First-principles data

formula & space group & theory & result \\
\hline
monoclinic GeOSe & C2 & r2SCAN+rVV10 & Ge 4s orbital occupancy per atom 0.9; mean energy of the filled germanium 4s states measured from the valence band edge -8.73 eV; Ge 4p orbital occupancy per atom 1.3; mean energy of the filled germanium 4p states measured from the valence band edge -4.45 eV; O 2p orbital occupancy per atom 5.0; mean energy of the filled oxygen 2p states measured from the valence band edge -4.11 eV \\
tetragonal In$_3$SnSe$_4$ & I4/mmm & r2SCAN+rVV10 & Se 4p orbital occupancy per atom 4.4; centroid of the occupied Se 4p PDOS (E$_F$ = 0) -3.79 eV \\
TiSn2O4 & P42/mbc & DFT (r2SCAN) & Ti 3d orbital occupancy per atom 1.9; mean energy of the filled titanium 3d states measured from the valence band edge -4.71 eV; Sn 5s orbital occupancy per atom 1.6; mean energy of the filled tin 5s states measured from the valence band edge -4.33 eV; Sn 5p orbital occupancy per atom 1.2; mean energy of the filled tin 5p states measured from the valence band edge -3.61 eV \\
orthorhombic C$_8$H$_8$Cl$_2$N$_4$Zn & Ccce & r2SCAN+rVV10 & H 1s orbital occupancy per atom 0.7; mean energy of the filled hydrogen 1s states measured from the valence band edge -6.22 eV; Cl 3p orbital occupancy per atom 5.7; mean energy of the filled chlorine 3p states measured from the valence band edge -0.74 eV \\
rhombohedral MgNiO$_3$ & R$\bar{3}$ & r2SCAN+U & Ni 3d orbital occupancy per atom 7.9; mean energy of the filled nickel 3d states measured from the valence band edge -3.48 eV; O 2p orbital occupancy per atom 5.1; mean energy of the filled oxygen 2p states measured from the valence band edge -2.50 eV \\
Au12In3Al & P4/mmm & DFT (r2SCAN) & Au 5d orbital occupancy per atom 9.7; centroid of the occupied Au 5d PDOS (E$_F$ = 0) -4.82 eV; In 5s orbital occupancy per atom 1.3; centroid of the occupied In 5s PDOS (E$_F$ = 0) -6.24 eV; In 5p orbital occupancy per atom 2.4; centroid of the occupied In 5p PDOS (E$_F$ = 0) -4.28 eV \\
tetragonal YTiAs & I4/mmm & DFT (r2SCAN) & Y 4d orbital occupancy per atom 2.3; centroid of the occupied Y 4d PDOS (E$_F$ = 0) -2.03 eV; Ti 3d orbital occupancy per atom 2.9; centroid of the occupied Ti 3d PDOS (E$_F$ = 0) -1.35 eV; As 4s orbital occupancy per atom 1.5; centroid of the occupied As 4s PDOS (E$_F$ = 0) -11.51 eV \\
tetragonal Ti$_8$CN$_4$ & P$\bar{4}$m2 & DFT (r2SCAN) & Ti 3d orbital occupancy per atom 2.7; centroid of the occupied Ti 3d PDOS (E$_F$ = 0) -2.56 eV; C 2p orbital occupancy per atom 3.4; centroid of the occupied C 2p PDOS (E$_F$ = 0) -3.64 eV; N 2p orbital occupancy per atom 4.2; centroid of the occupied N 2p PDOS (E$_F$ = 0) -5.42 eV \\
orthorhombic RhPd$_3$Sn$_2$ & Pmc2$_1$ & DFT (r2SCAN) & Sn 5p orbital occupancy per atom 2.5; centroid of the occupied Sn 5p PDOS (E$_F$ = 0) -4.06 eV \\
cubic Fr$_2$LiTlF$_6$ & Fm$\bar{3}$m & DFT (r2SCAN) & Tl 6s orbital occupancy per atom 0.7; mean energy of the filled thallium 6s states measured from the valence band edge -4.35 eV; Tl 6p orbital occupancy per atom 0.6; mean energy of the filled thallium 6p states measured from the valence band edge -2.59 eV; F 2p orbital occupancy per atom 5.7; mean energy of the filled fluorine 2p states measured from the valence band edge -0.98 eV \\
monoclinic ZrMoSb$_4$ & Cm & DFT (r2SCAN) & Sb 5p orbital occupancy per atom 3.3; centroid of the occupied Sb 5p PDOS (E$_F$ = 0) -3.24 eV \\
barium niobium fluoride (BaNbF₆) & #166 & DFT (r2SCAN) & Ba 5p orbital occupancy per atom 6.0; mean energy of the filled barium 5p states measured from the valence band edge -13.58 eV; Nb 4d orbital occupancy per atom 2.5; mean energy of the filled niobium 4d states measured from the valence band edge -5.83 eV; F 2p orbital occupancy per atom 5.6; mean energy of the filled fluorine 2p states measured from the valence band edge -6.63 eV \\
tetragonal Sr$_2$CuCrO$_3$S & P4/nmm & DFT (r2SCAN) & Cu 3d orbital occupancy per atom 9.8; mean energy of the filled copper 3d states measured from the valence band edge -2.18 eV; Cr 3d orbital occupancy per atom 4.2; mean energy of the filled chromium 3d states measured from the valence band edge -2.36 eV; O 2p orbital occupancy per atom 5.2; mean energy of the filled oxygen 2p states measured from the valence band edge -3.53 eV \\
tetragonal Hf$_2$ZnSb$_3$ & P$\bar{4}$m2 & DFT (r2SCAN) & Hf 5d orbital occupancy per atom 3.3; centroid of the occupied Hf 5d PDOS (E$_F$ = 0) -2.27 eV; Zn 3d orbital occupancy per atom 9.9; centroid of the occupied Zn 3d PDOS (E$_F$ = 0) -7.44 eV; Sb 5s orbital occupancy per atom 1.6; centroid of the occupied Sb 5s PDOS (E$_F$ = 0) -9.51 eV \\
TiMn3Rh4 & P4/mmm & DFT (r2SCAN) & Ti 3d orbital occupancy per atom 2.7; centroid of the occupied Ti 3d PDOS (E$_F$ = 0) -2.82 eV; Mn 3d orbital occupancy per atom 5.5; centroid of the occupied Mn 3d PDOS (E$_F$ = 0) -2.61 eV; Rh 4d orbital occupancy per atom 8.4; centroid of the occupied Rh 4d PDOS (E$_F$ = 0) -2.73 eV \\
Cs3CeY3Se8 & R-3m & r2SCAN+rVV10 & Cs 5p orbital occupancy per atom 6.0; mean energy of the filled cesium 5p states measured from the valence band edge -8.00 eV; Ce 5d orbital occupancy per atom 2.1; Ce 4f orbital occupancy per atom 1.0; mean energy of the filled cerium 4f states measured from the valence band edge -0.55 eV; Y 4d orbital occupancy per atom 1.7 \\
orthorhombic NbBeBi & Cmcm & r2SCAN+rVV10 & Nb 4d orbital occupancy per atom 4.2; centroid of the occupied Nb 4d PDOS (E$_F$ = 0) -2.25 eV; Bi 6s orbital occupancy per atom 1.8; centroid of the occupied Bi 6s PDOS (E$_F$ = 0) -10.66 eV; Bi 6p orbital occupancy per atom 3.1; centroid of the occupied Bi 6p PDOS (E$_F$ = 0) -2.87 eV \\
triclinic Li$_4$ReO$_5$ & P$\bar{1}$ & DFT (r2SCAN) & Re 5d orbital occupancy per atom 4.1; mean energy of the filled rhenium 5d states measured from the valence band edge -6.27 eV; O 2p orbital occupancy per atom 5.1; mean energy of the filled oxygen 2p states measured from the valence band edge -4.54 eV \\
monoclinic Zn(IO$_3$)$_2$ & P2$_1$ & DFT (r2SCAN) & Zn 3d orbital occupancy per atom 9.9; mean energy of the filled zinc 3d states measured from the valence band edge -3.89 eV; I 5p orbital occupancy per atom 2.2; mean energy of the filled iodine 5p states measured from the valence band edge -5.05 eV; O 2p orbital occupancy per atom 5.0; mean energy of the filled oxygen 2p states measured from the valence band edge -2.43 eV \\
tetragonal MgCo$_2$Al & P4/mmm & DFT (r2SCAN) & Co 3d orbital occupancy per atom 8.0; centroid of the occupied Co 3d PDOS (E$_F$ = 0) -1.58 eV; Al 3p orbital occupancy per atom 2.6; centroid of the occupied Al 3p PDOS (E$_F$ = 0) -3.58 eV \\
C16H13BrO2S & P-1 & r2SCAN+rVV10 & S 3p orbital occupancy per atom 2.8; mean energy of the filled sulfur 3p states measured from the valence band edge -5.30 eV; Br 4p orbital occupancy per atom 5.0; mean energy of the filled bromine 4p states measured from the valence band edge -2.62 eV \\
orthorhombic Y$_2$CoPtSi$_4$ & Amm2 & DFT (r2SCAN) & Y 4d orbital occupancy per atom 2.2; centroid of the occupied Y 4d PDOS (E$_F$ = 0) -2.87 eV; Co 3d orbital occupancy per atom 8.1; centroid of the occupied Co 3d PDOS (E$_F$ = 0) -1.90 eV; Pt 5d orbital occupancy per atom 8.9; centroid of the occupied Pt 5d PDOS (E$_F$ = 0) -4.78 eV \\
La2S6O21 & P-1 & DFT (r2SCAN) & La 5d orbital occupancy per atom 1.0; mean energy of the filled lanthanum 5d states measured from the valence band edge -4.68 eV; La 4f orbital occupancy per atom 0.2; mean energy of the filled lanthanum 4f states measured from the valence band edge -2.96 eV; S 3p orbital occupancy per atom 1.3; mean energy of the filled sulfur 3p states measured from the valence band edge -6.37 eV \\
orthorhombic Cu$_2$RhGe & Fmmm & DFT (r2SCAN) & Cu 3d orbital occupancy per atom 9.7; centroid of the occupied Cu 3d PDOS (E$_F$ = 0) -3.33 eV; Rh 4d orbital occupancy per atom 8.5; centroid of the occupied Rh 4d PDOS (E$_F$ = 0) -2.98 eV; Ge 4s orbital occupancy per atom 1.5; centroid of the occupied Ge 4s PDOS (E$_F$ = 0) -9.74 eV \\